First-principles data

Task: estimate the PET-OMAD-S (machine-learned potential) result for YMg2Si2 in P4/mmm, tetragonal.
Answer: isotropic shear modulus μ (Hill approximation) 46.07 GPa, aggregate Young's modulus Y (VRH) 113.7 GPa, C11 132.2 GPa, C12 41.00 GPa, C13 32.58 GPa and C33 165.6 GPa

Task: estimate the SevenNet-l3i5 (machine-learned potential) result for Pt5Ti in Cmmm, orthorhombic.
Answer: isotropic shear modulus μ (Hill approximation) 64.08 GPa, aggregate Young's modulus Y (VRH) 175.9 GPa, isotropic Poisson ratio (VRH) 0.373, polycrystalline longitudinal elastic wave velocity vl 4.158 km/s, aggregate shear-wave velocity VS 1.873 km/s and Debye temperature from elastic wave velocities 252.2 K